DFT results

Formula & Space group & Functional & Unscreened plasma frequency [eV] & Fermi velocity v$_F$ (rms) [×10⁵ m/s] & ρ·λ [×10⁻¹⁶ Ω m²] & ω$_p$,min [eV] & Largest principal value of ω$_p$ [eV] & Resistivity–mean free path product along the best axis [×10⁻¹⁶ Ω m²] \\
\hline
monoclinic Ti$_2$PdGe$_2$ & #12 & r²SCAN & 2.04 & 2.20 & 28.9 & 1.83 & 2.18 & 26.8 \\
monoclinic Sr$_8$ZnGa$_2$ & #12 & r²SCAN & 1.53 & 2.71 & 61.9 & 1.15 & 1.79 & 49.1 \\